Simulation summary

- GaSnIBr4 [#12]: r2SCAN+rVV10 ionisation energy I of the free-standing layer 6.55 eV, monolayer electron affinity χ 3.64 eV, layer thickness between outermost atomic planes 4.05 Å, interlayer distance in the bulk crystal 6.98 Å, distance of closest approach between atoms of different layers 3.47 Å